LaZnGa2AlP4O (space group No. 186), temperature: 300 / HSE06 hybrid DFT / maximum directional lattice thermal conductivity κ_lat at T = 300 K (BTE with HSE06 force constants): 15.65 W m-1 K-1 / Tr(κL)/3 of the isotope-pure crystal at 300 K from the phonon Boltzmann equation with HSE06: 13.62 W m-1 K-1 / four-phonon scattering fraction for heat-carrying phonons at 300 K (BTE, HSE06): 5.3 % / HSE06 BTE mean free path Λ50 at 50% thermal conductivity accumulation at 300 K: 111.8 nm / phonon thermal conductivity along a at 300 K from the BTE with HSE06 force constants: 15.65 W m-1 K-1 / b-axis lattice thermal conductivity at 300 K (HSE06, phonon BTE): 15.65 W m-1 K-1
Sr2GaOsO6 (space group No. 225) / r2SCAN meta-GGA / conduction-band effective mass: 1.40 m_0
Tl2SnS3 (space group No. 12) / r2SCAN+rVV10 and r2SCAN / frequency of the strongest IR mode: 348 cm⁻¹ / band strength A of the most intense IR absorption: 390 km/mol / ΣI_IR: 2130 km/mol / largest ωLO among the polar modes: 380 cm⁻¹
VPd5 (space group No. 65), -1.6% biaxial strain in the (100) plane / r2SCAN meta-GGA (remark: doubtful: the average over energy may be far from the value at the Fermi level itself, and can even change the other way) / density of states within about 0.2 eV of the Fermi energy: 0.989 states/eV per atom
Fr2RaNb2O7 (space group No. 12) / r2SCAN shifted to the HSE06 gap / n(0): 2.05 / clamped-ion dielectric permittivity ε(∞): 4.21 / RI at 589 nm: 2.10 / Δn (long-wavelength limit): 0.116 / Δn(589 nm): 0.127 / Abbe coefficient: 29
Sc8P3Te3S (space group No. 166) / r2SCAN meta-GGA / Sc 3d partial density of states at the Fermi level per eV per Sc atom: 0.76 / P 3p partial density of states at the Fermi level per eV per P atom: 0.053 / Te 5s partial density of states at the Fermi level per eV per Te atom: 0.005 / Te 5p partial density of states at the Fermi level per eV per Te atom: 0.083 / S 3p partial density of states at the Fermi level per eV per S atom: 0.031
orthorhombic InVO4, F replacing O, site 8f at 0 0.25 0.05, in the growth that favours it most / r2SCAN with HSE06 band edges (remark: further charges may be stable) / defect formation energy at mid-gap: 0.08 eV
α-P4S5 / HSE06 hybrid DFT / calculated electronic band gap: 3.18 eV
Ca5Ge3 contact to Si(111) / r2SCAN meta-GGA / interfacial energy γ: 0.388 J m⁻²
BaSi (space group Pnma) / r2SCAN meta-GGA (remark: another defect is cheaper) / minimum anti-site pair energy: 4.56 eV
LuSc(BO3)2 (space group No. 148) / HSE06 hybrid DFT / calculated electronic band gap: 6.59 eV
InAl5 (space group C2/m) / r2SCAN meta-GGA / ε2^inter(3 eV): 5.3 / ε2^inter(5 eV): 1.0
ZrSb (space group No. 198), (110)-oriented surface / r2SCAN+rVV10 / surface formation energy: 1.41 J m⁻²
NaMgAs(001) [P4/nmm]/GeSb2Te4(0001) [R-3m] interface / r2SCAN+rVV10 / work of separation W_sep: 0.32 J m⁻² / shortest nearest-neighbor distance across the interface: 3.14 Å
Mg2CrGa3 (space group No. 63) / r2SCAN meta-GGA / mean net atomic charge of Mg from Bader analysis: 1.55 e / mean net atomic charge of Cr from Bader analysis: 0.07 e / mean net atomic charge of Ga from Bader analysis: -1.06 e
Ba2YO3F (space group No. 129) / HSE06 hybrid DFT / conduction-band effective mass: 0.69 m_0